Calculated properties

compound	functional	remark	electronic dielectric constant	static dielectric constant
amorphous Ge0.4Se0.35Ga0.25	r²SCAN+rVV10	a learned potential made the glass	13.9	19.9
amorphous Si0.67B0.33Ox	r²SCAN+rVV10	a learned potential made the glass	2.17	3.73